Simulation summary

TaDyN2 (space group Pnma, orthorhombic), (112) slab; DFT-r2SCAN; vacuum work function: 3.62 eV